First-principles data

Q: What does DFT (r2SCAN) give for orthorhombic Sn2IF3 (#20)?
A: The average net Bader charge per Sn atom is 1.50 e, the average net Bader charge per I atom is -0.63 e and the average net Bader charge per F atom is -0.79 e.

Q: What does DFT (r2SCAN) give for BiMg2O4 (C2/m)?
A: The average net Bader charge per Bi atom is 2.21 e, the average net Bader charge per Mg atom is 1.75 e and the average net Bader charge per O atom is -1.42 e.